Computed values

Compound & Symmetry & Case & Functional & Remark & Result & observed \\
\hline
dicesium carbonate & Pnma & - & r2SCAN & - & C-site V_zz 3.05 ×10²¹ V/m²; quadrupole asymmetry parameter for carbon 0.02 & - \\
K2ZrPoO6 & P4/mmm & ordering with P4/mmm symmetry, 33% of pairs unlike & PET-MAD-S 1.6 (machine-learned potential) & - & energy relative to the Fm-3m ordering 97.11 meV/atom & - \\
Rb2K2P3 & Cmcm & - & r2SCAN+rVV10 shifted to the HSE06 gap & - & calculated onset energy in excess of the band gap E_g 0.23 eV; direct absorption onset at α = 10 μm⁻¹ 0.98 eV; photovoltaic efficiency limit of a 0.5 μm film from direct optical transitions 18.5 % & - \\
RbLi2PuCl6 & R-3 & - & r2SCAN+U & - & magnetic polarization J 0.19 T & - \\
YRuBO5 & P-1 & - & HSE06 & - & calculated direct gap E_g^dir 1.44 eV & - \\
chalcopyrite copper aluminum selenide & I-42d & +2.25% [110] uniaxial strain, lateral dimensions fixed & PBEsol & - & lowest q = 0 optical phonon frequency ν_opt (minus sign if imaginary) 62.32 cm⁻¹ & - \\
Na2Ru(NO)(NO2)4(OH)·2H2O & C2/m & 99Ru Mössbauer parameters & r2SCAN & - & isomer shift at Ru nuclei with respect to a metallic Ru absorber -0.15 mm/s; ruthenium nuclear quadrupole coupling e²Qq -0.09 mm/s; Ru-site V_zz -1.11 ×10²¹ V/m²; quadrupole asymmetry parameter for ruthenium 0.77 & - \\
CaMgSn & Pnma & - & r2SCAN+SOC & The undoped crystal's own electrons and holes change the coefficient by 10 μV/K or more up to 10²⁰ per cm³ at 300 K, up to 10²⁰ at 600 K and up to 10²⁰ at 900 K, and the second set's often at heavier doping and lower temperature too. Those values, of which some even have their sign reversed, hang on the overlap, and on giving electrons and holes the same relaxation time. r2SCAN can close a real gap. HSE06 gives these bands no gap & relaxation-time-normalized electrical conductivity of the undoped crystal at 300 K 6.6 ×10¹⁸ per Ω m s; relaxation-time-normalized electrical conductivity of the undoped crystal at 600 K 9.7 ×10¹⁸ per Ω m s; relaxation-time-normalized electrical conductivity of the undoped crystal at 900 K 14 ×10¹⁸ per Ω m s & - \\
ZnFeGaO4 & Imma & - & r2SCAN+U and HSE06 & - & strongest IR peak position 362 cm⁻¹; intensity of the strongest IR band 1074 km/mol; total integrated IR intensity 4880 km/mol; maximum polar LO phonon wavenumber 665 cm⁻¹ & - \\
SbB3N2P2 & P3m1 & - & MACE-MPA-0 (machine-learned potential) & doubtful: it relaxed to a cell whose proportions differ from the given one's by over 8%; without LO-TO splitting & ω_max(Γ) 768 cm⁻¹ & - \\
Sc3Pd4Cu & R-3m & - & r2SCAN & - & mean atomic volume 16.6 Å3/atom & - \\
layered perovskite Ca3Ti2O7 & - & O(1s) photoemission peak, reference: IrO2, in space group 136 & r2SCAN & - & core-level binding energy referenced to the VBM 527.47 eV; core-level shift (CLS) -2.53 eV; initial-state component of the XPS chemical shift -3.83 eV; screening contribution to the core-level shift 1.30 eV & - \\
Sc5GeBi2 & Pnma & - & r2SCAN & - & mean Sc Bader volume 14.4 Å^3; mean Ge Bader volume 34.7 Å^3; mean Bi Bader volume 39.3 Å^3 & - \\
MnNi5Ge & P4/mmm & - & r2SCAN & - & ħω_p 4.81 eV; Fermi-surface rms average of v_F 3.94 ×10⁵ m/s; ρλ 10.5 ×10⁻¹⁶ Ω m²; ħω_p,min 4.68 eV; max. plasma freq. 5.06 eV; resistivity–mean free path product along the best axis 9.40 ×10⁻¹⁶ Ω m² & - \\
Ta2CuRuNi2Ga2 & C222 & on the lattice of V2CuRuNi2Ga2 & PBEsol & - & calculated E_g 0.00 eV & - \\
ScMgTi & P4/nmm & - & r2SCAN & - & quadrupole asymmetry parameter for titanium 0.85; Ti NQCC (absolute value) 2.12 MHz; maximum titanium nuclear quadrupole resonance (NQR) frequency 0.419 MHz & - \\
La6MgCo3 & Cmc21 & - & r2SCAN & - & E_form 0.05 eV/atom & - \\
BaBr2·2H2O & C2/c & - & r2SCAN & - & high-frequency dielectric constant 3.01; ionic part of the relative permittivity 5.55; RI 1.73; birefringence Δn 0.031; sub-gap reflectivity R 0.072; high-frequency polarizability α_∞ 13.8 Å³ per formula unit & refractive index 1.7266 (monoclinic, anisotropic crystal) \\
potassium beryllium phosphate & Pna21 & (110) slab & r2SCAN & - & surface energy per unit area 0.63 J/m² & - \\
CuU3O10 & P-1 & - & HSE06 & - & size of the largest magnetic moment inside any copper atomic sphere 0.76 Bohr magnetons & - \\
Pt4CuSn & C2/m & - & r2SCAN & - & 450 nm reflectance 49 %; 550 nm reflectance 58 %; 633 nm reflectance 62 %; 650 nm reflectance 63 % & - \\
BiNiO3 & P-1 & - & r2SCAN+U & - & NN Ni–O separation 2.02 Å; NN Bi–O separation 2.08 Å & - \\
BaSrHgGe & Imma & - & r2SCAN & without scattering by electrons; metallic, and in good metals electrons carry most of the heat; the lattice part leaves out scattering by electrons, so may be too high & κ_lat along the a axis at 300 K from the phonon Boltzmann equation in r2SCAN 1.51 W m⁻¹ K⁻¹; phonon thermal conductivity along b at 300 K from r²SCAN Boltzmann transport calculations 1.63 W m⁻¹ K⁻¹; κ_ph ∥ c (300 K, BTE, r2SCAN) 0.42 W m⁻¹ K⁻¹; average lattice thermal conductivity κ_L at 300 K without isotope scattering (Boltzmann transport equation, r2SCAN) 1.20 W m⁻¹ K⁻¹; lattice thermal conductivity along the most conductive direction at 300 K (BTE, r2SCAN) 1.63 W m⁻¹ K⁻¹ & - \\
In2UBr4Cl2 & C2/m & - & r2SCAN+U shifted to the HSE06 gap & - & direct absorption onset at α = 1 μm⁻¹ 2.97 eV; calculated onset energy in excess of the band gap E_g 0.13 eV; direct absorption onset at α = 10 μm⁻¹ 4.52 eV; coefficient of direct absorption for 589 nm light 0.00 per μm; photovoltaic efficiency limit of a 0.5 μm film from direct optical transitions 3.6 % & - \\
C15H12CuIN2O & P-1 & - & r2SCAN+rVV10 & - & Cu-site V_zz -5.39 ×10²¹ V/m²; quadrupole asymmetry parameter for copper 0.37; Cu NQCC (absolute value) 28.7 MHz; maximum copper nuclear quadrupole resonance (NQR) frequency 14.7 MHz; O-site V_zz -13.0 ×10²¹ V/m²; quadrupole asymmetry parameter for oxygen 0.25 & - \\
Mn2FePt4Ni4 & Immm & - & SevenNet-0 (machine-learned potential) & doubtful: it relaxed to a cell whose proportions differ from the given one's by over 8% & Θ_D (elastic) 258.0 K & - \\
cementite-type triiron boride & - & - & r2SCAN & - & theoretical density 7.45 g cm⁻³; E_compound − E_competing phases 21 meV/atom; cohesive energy 5.21 eV/atom; density of states at the Fermi level 0.43 per eV per atom & Fe3B (tetragonal, I-4): density 7.3 g/cm³ (theoretical density) \\
Ti5Sn2N3 & R-3m & - & r2SCAN & - & theoretical density 6.48 g cm⁻³; E_compound − E_competing phases 26 meV/atom; cohesive energy 5.73 eV/atom; density of states at the Fermi level 0.67 per eV per atom & - \\
ZrN(100) [Fm-3m] deposited on CuAlS2(101) [I-42d] & - & - & r2SCAN+rVV10 & - & shortest nearest-neighbor distance across the interface 2.52 Å; dipole-induced potential shift at the interface -3.25 eV & - \\
ScZr3C3 & Cm & - & r2SCAN+rVV10 & - & E_form -0.89 eV/atom & - \\
crystalline HfSc on top of amorphous HfSiO4, with 7 O/nm² at the interface & - & - & r2SCAN & a learned potential made the glass; this method failed its lab check & Φ_m,eff 3.694 eV & - \\
Ra2Ca2Bi2O & I4/mmm & - & r2SCAN+rVV10 & - & conduction-band effective mass 0.22 m_e & - \\